| compound | symmetry | theory | remark | result |
|---|---|---|---|---|
| Co6ZnGaSn4 | P6/mmm | HSE | another spin order may be lower | magnetic moment 8.87 μB per formula unit |
| AgPSe | #62 | r²SCAN | - | total spin moment 0.00 μB/formula unit |
| Co5Ir4 | Cmcm | r²SCAN | - | total magnetic moment 0.00 μB/formula unit |
| ZrC6 | Im-3m | GGA-PBE | - | net magnetic moment 0.00 μB/formula unit |